Formula, Symmetry, Method, Result
cubic LaYCd2, Fm-3m, DFT (PBEsol), unit-cell volume 433.9 Å³; number of atoms in the cell 16
monoclinic CsPmSiO4, P2_1/m, r2SCAN meta-GGA, unit-cell volume 250.6 Å³; number of formula units Z 2
rock-salt NaCl, Fm-3m, DFT (PBEsol), cell volume 176.6 Å³; number of formula units Z 4
hexagonal SrAuBi, P-6m2, DFT (PBEsol), unit cell volume 89.02 Å³; number of formula units Z 1
Sr2MgRh4Ga3, P-4m2, r2SCAN meta-GGA, unit cell volume 192.8 Å³; number of atoms in the cell 10; volume per atom 19.28 Å³
hexagonal BaNiAs, P-6m2, rSCAN, unit-cell volume 72.11 Å³; number of atoms in the cell 3
tetragonal BiCu3Se4, I-42m, r2SCAN+rVV10, volume of the unit cell (16 atoms) 368.2 Å³
rhombohedral FeMg3S8, R-3, MACE-MPA-0 (machine-learned potential), "unit cell volume (hexagonal axes, 36 atoms) 636.9 Å³"
tetragonal C4H12I2CuN20, P4nc, r2SCAN+D3(BJ)-ATM, unit cell volume 959.5 Å³; number of formula units Z 2
orthorhombic Fe5CoSn2, Amm2, DFT (PBE), volume of the conventional unit cell (16 atoms) 221.8 Å³
orthorhombic ZrSeTe, I2_12_12_1, DFT (PBEsol), volume of the unit cell (12 atoms) 406.0 Å³
monoclinic KYbW2O8, -, DFT (PBE), cell volume V (Z = 4) 651.8 Å³
zinc-blende CdS, F-43m, r2SCAN meta-GGA, conventional cell volume (Z = 4) 203.7 Å³
CuPt-ordered InAlP2, R3m, DFT (PBE), unit cell volume (hexagonal axes) 282.0 Å³; number of atoms in the cell 12; volume per atom 23.50 Å³
In2NTe, R-3m, PET-OMat-S (machine-learned potential), "unit cell volume (hexagonal axes, 12 atoms) 251.4 Å³"
hexagonal Nb2Mn3Ga, P6_3/mmc, r2SCAN meta-GGA, cell volume V (Z = 2) 176.6 Å³